Computed values

BaNiCuP2 (I-4m2, #119) was studied in DFT (r2SCAN), where its ΔE_hull equals 35 meV atom⁻¹, its E_coh per atom equals 4.21 eV/atom, its DOS at EF equals 0.59 per eV per atom, its unrenormalised electronic heat capacity coefficient equals 7.00 mJ/(mol K²) and its ρ_calc equals 5.67 g/cc.

ZrTiC2 (P-3m1, #164) was studied in PBEsol+DMFT, where its linear specific heat coefficient γ equals 1.352 mJ/(mol K²).

Within DFT (r2SCAN), CuGePS (R3m, #160) is found to have a heat capacity Cv at 50 K of 21.2 J/(mol K), a heat capacity Cv at 100 K of 48.0 J/(mol K), a heat capacity Cv at 200 K of 77.6 J/(mol K), a heat capacity Cv at 298 K of 88.4 J/(mol K), a heat capacity Cv at 600 K of 96.8 J/(mol K) and a heat capacity Cv at 1000 K of 98.8 J/(mol K).

Within DFT (r2SCAN), TmIrGe (Pnma, #62) (remark: 4f levels left out) is found to have a ΔE_hull of 0.0 meV atom⁻¹, a DOS at EF of 0.29 per eV per atom, an unrenormalised electronic heat capacity coefficient of 2.07 mJ/(mol K²), a ρ_calc of 13.33 g/cc and a heat of formation with spin-orbit effects included of -1.059 eV/atom.

SrCuScTe2Se (Cmcm, #63) was studied in r2SCAN+rVV10, where its vib. entropy (50 K) equals 34.2 J/(mol K), its vib. entropy (100 K) equals 97.2 J/(mol K), its vib. entropy (200 K) equals 186.6 J/(mol K), its vib. entropy (298 K) equals 243.6 J/(mol K), its vib. entropy (600 K) equals 346.2 J/(mol K) and its vib. entropy (1000 K) equals 422.4 J/(mol K).

Within DFT (r2SCAN), Sc4CoNi2Pd (R-3m, #166) is found to have a ΔE_hull of 25 meV atom⁻¹, an E_coh per atom of 4.81 eV/atom, a DOS at EF of 0.49 per eV per atom, an unrenormalised electronic heat capacity coefficient of 9.12 mJ/(mol K²) and a ρ_calc of 5.91 g/cc.

Within DFT (r2SCAN), ScTa4Ru5 (P4/mmm, #123) is found to have a ΔE_hull of 58 meV atom⁻¹, an E_coh per atom of 7.20 eV/atom, a DOS at EF of 0.74 per eV per atom, an unrenormalised electronic heat capacity coefficient of 17.4 mJ/(mol K²), a ρ_calc of 13.34 g/cc and a heat of formation with spin-orbit effects included of -0.479 eV/atom.

CaAu2BiSb (P21/m) was studied in r2SCAN+rVV10, where its ΔE_hull equals 73 meV atom⁻¹, its E_coh per atom equals 3.51 eV/atom, its DOS at EF equals 0.17 per eV per atom, its unrenormalised electronic heat capacity coefficient equals 2.00 mJ/(mol K²), its ρ_calc equals 9.86 g/cc and its heat of formation with spin-orbit effects included equals -0.463 eV/atom.

Within r2SCAN, harmonic, PrNiC2 (Amm2, #38) (element: Ni) is found to have a r2SCAN ratio of the top to the bottom of the first phonon gap (1 if gapless) of 1.02, an E_ZPE (r2SCAN) of 69.3 meV atom⁻¹, a vibrational contribution to the entropy at 298 K using the r²SCAN functional of 87.2 J/(mol K), an average vibrational frequency of Ni (r2SCAN) of 218 1/cm, a Ni-sublattice mean force constant at the r2SCAN level of 196 N/m and a square root of the one-axis MSD of nickel atoms at 0 K calculated with the r²SCAN functional of 0.0392 Å.

Within DFT (r2SCAN), Co2Ni7 (P-31m, #162) is found to have a ΔE_hull of 13 meV atom⁻¹, an E_coh per atom of 4.67 eV/atom, a DOS at EF of 0.97 per eV per atom, an unrenormalised electronic heat capacity coefficient of 20.52 mJ/(mol K²) and a ρ_calc of 9.25 g/cc.

PdNi5(10-10) (P-62m, #189) (3.8 Å film) was studied in PBEsol+DMFT, where its linear specific heat coefficient γ equals 168.18 mJ/(mol K²).

Sc4SiSe3 (I4/mmm, #139) (element: Si) was studied in r2SCAN, harmonic, at constant volume, where its lattice specific heat at 298 K in the harmonic approximation (r2SCAN) equals 184.8 J/(mol K).

Within DFT (r2SCAN), YGa2 (Imma, #74) is found to have a ΔE_hull of 62 meV atom⁻¹, an E_coh per atom of 3.98 eV/atom, a DOS at EF of 0.48 per eV per atom, an unrenormalised electronic heat capacity coefficient of 3.39 mJ/(mol K²) and a ρ_calc of 6.29 g/cc.

Within DFT (r2SCAN), MgCd3As8 (C222, #21) is found to have an average linear thermal expansion coefficient at 300 K of 8.471 ppm/K, a macroscopic Grüneisen parameter at 300 K of 0.711, a Cp at 300 K of 285.2 J/(mol K) and an entropy at 298.15 K of 448.8 J/(mol K).

CaIrO3-type NaCoF3 was studied in r2SCAN+U, where its heat capacity Cv at 50 K equals 18.0 J/(mol K), its heat capacity Cv at 100 K equals 54.0 J/(mol K), its heat capacity Cv at 200 K equals 94.5 J/(mol K), its heat capacity Cv at 298 K equals 109.0 J/(mol K), its heat capacity Cv at 600 K equals 120.5 J/(mol K) and its heat capacity Cv at 1000 K equals 123.0 J/(mol K).

Fe2Co7Al2B8 (Immm) was studied in a learned potential, quasi-harmonic to first order, at constant pressure, without any electrons' part, on a structure that the potential relaxed and DFT didn't, where its constant-pressure heat capacity at 300 K from a machine-learning potential equals 355 J/(mol K).

cristobalite-like BPO4 (element: B) was studied in r2SCAN, harmonic, at constant volume, where its lattice specific heat at 298 K in the harmonic approximation (r2SCAN) equals 76.8 J/(mol K).

Au5CdAl2 (Immm, #71) was studied in DFT (r2SCAN), where its ΔE_hull equals 8 meV atom⁻¹, its E_coh per atom equals 3.46 eV/atom, its DOS at EF equals 0.30 per eV per atom, its unrenormalised electronic heat capacity coefficient equals 5.60 mJ/(mol K²), its ρ_calc equals 12.92 g/cc and its heat of formation with spin-orbit effects included equals -0.304 eV/atom.

Ca2Zn3Al4Sn (P-4m2, #115) was studied in DFT (r2SCAN), where its ΔE_hull equals 63 meV atom⁻¹, its E_coh per atom equals 2.90 eV/atom, its DOS at EF equals 0.20 per eV per atom, its unrenormalised electronic heat capacity coefficient equals 4.8 mJ/(mol K²), its ρ_calc equals 4.10 g/cc and its heat of formation with spin-orbit effects included equals -0.283 eV/atom.

Hf4C3 (R-3m, #166) was studied in DFT (r2SCAN), where its vib. entropy (50 K) equals 11.2 J/(mol K), its vib. entropy (100 K) equals 46.2 J/(mol K), its vib. entropy (200 K) equals 109.9 J/(mol K), its vib. entropy (298 K) equals 159.6 J/(mol K), its vib. entropy (600 K) equals 266.0 J/(mol K) and its vib. entropy (1000 K) equals 351.4 J/(mol K).

Within DFT (PBEsol), RbO3Br (R3m, #160) is found to have an entropy at 298.15 K of 157.60 J/(mol K). As measured, it has a standard entropy of 161.1 J/(mol K) (298 K).

Co5CuGa4 (P4/mmm, #123) was studied in PBEsol+DMFT, where its linear specific heat coefficient γ equals 21.98 mJ/(mol K²).

Within PBEsol+DMFT, MgPtPd4(010) (Cmmm, #65) (17.4 Å film) is found to have a linear specific heat coefficient γ of 13.536 mJ/(mol K²).

Within DFT (PBEsol), RhSn2 (Fm-3m, #225) is found to have a lowest q = 0 optical phonon frequency ν_opt (minus sign if imaginary) of 143.9 1/cm, an average linear thermal expansion coefficient at 300 K of 11.09 ppm/K, a macroscopic Grüneisen parameter at 300 K of 1.994, a Cp at 300 K of 74.58 J/(mol K) and an entropy at 298.15 K of 117.57 J/(mol K).

Within r2SCAN+rVV10, amorphous germanium-selenium-sulfur (36 at.% Ge, 14 at.% Se and 50 at.% S) (remark: a learned potential made the glass) is found to have a vibrational entropy (300 K) of 3.91 k_B per atom and an E_ZPE of 39.0 meV atom⁻¹.

Sc2Pd2Ga (Immm) was studied in DFT (r2SCAN), where its ΔE_hull equals 55 meV atom⁻¹, its E_coh per atom equals 4.66 eV/atom, its DOS at EF equals 0.58 per eV per atom, its unrenormalised electronic heat capacity coefficient equals 6.85 mJ/(mol K²) and its ρ_calc equals 6.84 g/cc.

La2Pd2Au3 (C2/m, #12) was studied in DFT (r2SCAN), where its ΔE_hull equals 18 meV atom⁻¹, its E_coh per atom equals 4.59 eV/atom, its DOS at EF equals 0.39 per eV per atom, its unrenormalised electronic heat capacity coefficient equals 6.44 mJ/(mol K²), its ρ_calc equals 11.82 g/cc and its heat of formation with spin-orbit effects included equals -0.836 eV/atom.

Within r2SCAN+U, BaCo2Si2O7 (C2/c, #15) is found to have a vib. entropy (50 K) of 22 J/(mol K), a vib. entropy (100 K) of 70 J/(mol K), a vib. entropy (200 K) of 161 J/(mol K), a vib. entropy (298 K) of 236 J/(mol K), a vib. entropy (600 K) of 407 J/(mol K) and a vib. entropy (1000 K) of 548 J/(mol K).

Ta4NbW (C2/m, #12) was studied in PBEsol+DMFT, where its linear specific heat coefficient γ equals 16.362 mJ/(mol K²).

Ni2Ge (P6_3/mmc, #194) was studied in PBEsol+DMFT, where its linear specific heat coefficient γ equals 5.529 mJ/(mol K²).

Hf3Fe2Ni (I4/mmm, #139) was studied in PBEsol+DMFT, where its linear specific heat coefficient γ equals 11.676 mJ/(mol K²).

PtAu2MoO6 (P2/c) was studied in PET-MAD, harmonic, at constant volume, on a structure that the potential relaxed and DFT didn't, where its harmonic phonon heat capacity at 298 K calculated with a machine-learned potential equals 191 J/(mol K).